Pd5S2 [C2/c]; PET-OMAD-S (machine-learned potential); unit cell volume (Z = 4): 410.7 Å³; volume per atom: 14.67 Å³
CoAgAl2 [Cmme]; MACE-MPA-0 (machine-learned potential); cell volume: 225.2 Å³; number of formula units Z: 4; volume per atom: 14.07 Å³
C9H8BrNS [P-1]; rVV10 (remark: doubtful: the cell's symmetry or starting geometry may have kept it from a lower structure); volume of the conventional unit cell (Z = 2): 454.1 Å³
Sr2HgOsO6 [Fm-3m]; MACE-MPA-0 (machine-learned potential); unit cell volume (Z = 4): 596.6 Å³; volume per atom: 14.91 Å³
CsCuPdSe5 [P21/m]; r²SCAN+rVV10; unit-cell volume: 421.6 Å³; number of formula units Z: 2
Mg3YLu2Co2Au [Amm2]; DFT-PBEsol; unit-cell volume (Z = 2): 349.3 Å³; volume per atom: 19.40 Å³
YCu2ScTe4 [P2/m]; r²SCAN+rVV10; volume of the conventional unit cell (8 atoms): 214.3 Å³; volume per atom: 26.79 Å³
Co4NiAg3 [Cmmm]; PET-OMat-S (machine-learned potential); unit cell volume (Z = 2): 216.6 Å³
Rb2Li2SeTe [P4mm]; DFT (r2SCAN); cell volume V: 177.2 Å³; number of atoms in the cell: 6
Ag2HgSnS2Se2 [C2]; DFT-PBEsol; cell volume V (32 atoms): 818.5 Å³; volume per atom: 25.58 Å³
Hf2AlSiGe [Cm]; hybrid DFT (HSE06); unit cell volume (10 atoms): 172.0 Å³
InGa2Al3As6 [P31m]; r²SCAN+D3(BJ); unit cell volume: 280.0 Å³; number of formula units Z: 1
CoNiSi4 [R-3m]; DFT-PBEsol; volume of the conventional unit cell (hexagonal axes): 455.5 Å³; number of atoms in the cell: 36
AuAgLi2 [Fm-3m]; DFT (LDA); volume of the conventional unit cell: 224.8 Å³; number of formula units Z: 4
As2S [Pmmn]; r²SCAN+rVV10; unit cell volume (Z = 2): 152.0 Å³
NaSrP [F-43m]; r²SCAN+rVV10; cell volume V: 345.2 Å³; number of formula units Z: 4
Cs2PtAuO6 [Fm-3m]; DFT-PBE; volume of the unit cell (Z = 4): 617.8 Å³
ErAs [Fm-3m]; DFT-PBEsol; unit-cell volume (8 atoms): 187.0 Å³; volume per atom: 23.38 Å³
Mg2YSi2 [P4/mmm]; SCAN; unit cell volume: 99.71 Å³; number of formula units Z: 1
Mn4CN [Fdd2]; DFT (r2SCAN); unit cell volume: 495.7 Å³; number of atoms in the cell: 48; volume per atom: 10.33 Å³
VFe3 [Pm-3m]; DFT (r2SCAN) (remark: doubtful); cell volume V: 47.92 Å³; number of atoms in the cell: 4; volume per atom: 11.98 Å³
CsNa2I3 [P-3m1]; DFT (LDA); unit cell volume: 216.9 Å³; number of formula units Z: 1
LiBO2 (lithium metaborate) [P21]; r²SCANh; cell volume V: 74.48 Å³; number of atoms in the cell: 8; volume per atom: 9.310 Å³
Zr5In4Al [P4/mmm]; DFT (r2SCAN); unit cell volume: 214.1 Å³; number of formula units Z: 1; volume per atom: 21.41 Å³
Te3Se [C2/m]; rev-vdW-DF2; volume of the unit cell: 237.6 Å³; number of atoms in the cell: 8; volume per atom: 29.70 Å³
Ni3Cu3Sn2 [Pm]; PET-MAD-S 1.6 (machine-learned potential); volume of the conventional unit cell: 105.5 Å³; number of formula units Z: 1
Li2BaSrH6 [P4/mmm]; DFT-PBEsol; volume of the unit cell: 115.0 Å³; number of formula units Z: 1
ZnAl4ON4 [R3m]; DFT (r2SCAN); unit cell volume (hexagonal axes): 639.6 Å³; number of formula units Z: 6; volume per atom: 10.66 Å³
Pd5Bi [Cmme]; DFT (r2SCAN); unit cell volume (Z = 4): 393.1 Å³
SrNiCuSi [P63mc]; PET-OMat-S (machine-learned potential); unit cell volume (8 atoms): 153.2 Å³; volume per atom: 19.15 Å³
ordered Cu2Te0.5Se2.5 [I4/m]; DFT (r2SCAN); cell volume: 372.2 Å³; number of atoms in the cell: 20; volume per atom: 18.61 Å³
Y2RhCdAl4 [Amm2]; DFT-PBEsol; volume of the conventional unit cell (Z = 2): 306.2 Å³